Crystal & Symmetry & Case & Theory & Result & expt. \\
\hline
vanadium diselenide (VSe2) & #64 & - & r2SCAN+rVV10 & cell volume per atom 20.7 Å³ per atom & - \\
TiAlMo5 intermetallic & #42 & at 6 GPa & r2SCAN & unit-cell edge length a 3.154 Å; unit-cell edge length b 4.425 Å; c-axis lattice parameter 30.46 Å; density 8.666 g/cm3; mean nearest-neighbour distance 2.675 Å; shortest center-to-vertex distance in the Mo coordination polyhedron 2.638 Å & - \\
MgMnV(PO4)2F2 & #1 & - & r2SCAN+U shifted to the HSE06 gap & calculated blueshift of the absorption onset from the bandgap 0.01 eV; energy at which direct absorption first reaches 10 per micrometre 1.80 eV; theoretical maximum power conversion efficiency of a 0.5 μm thick solar cell from direct absorption 23.0 % & - \\
YFeF6 (yttrium iron fluoride) & #12 & - & r2SCAN+U+rVV10 & effective mass of holes in the b direction 3.2 m0 & - \\
PBr5 & Pbcm & - & r2SCAN+rVV10 & shear modulus G 4.2 GPa; modulus of elasticity in tension 11.2 GPa; Poisson's ratio σ 0.32; density 3.65 g/cm3; incompressibility K 10.0 GPa; AU 0.96 & density = 3.6 g/cm³ \\
CuSnP2 (copper tin phosphide) & #122 & - & r2SCAN & avg. Bader vol. (Cu) 14.3 Å^3; avg. Bader vol. (Sn) 21.9 Å^3; avg. Bader vol. (P) 24.0 Å^3 & - \\
antimony sulfide iodide (SbSI) & #62 & - & r2SCAN+rVV10 & slope of Eg versus pressure -88.7 meV/GPa; calculated change in band gap per unit volumetric strain 1.54 eV; calculated slope of the minimum direct gap vs. ln(V/V0) 1.57 eV; incompressibility K 17.3 GPa & - \\
ordered InAs0.2Sb0.8 & #119 & - & r2SCAN & density 5.570 g/cm3; mean nearest-neighbour distance 2.791 Å; unit-cell edge length a 4.590 Å; c-axis lattice parameter 32.16 Å; average distance from the In site to its 4 nearest neighbors 2.803 Å & - \\